AlSc2B6 (Pbam) / r²SCAN / TD-DFT optical penetration depth δp at λ = 30.4 nm: 9.1 nm / TD-DFT optical penetration depth δp at λ = 58.4 nm: 12.8 nm / TD-DFT reflectivity R at λ = 30.4 nm: 2.5 % / TD-DFT reflectivity R at λ = 58.4 nm: 24.4 %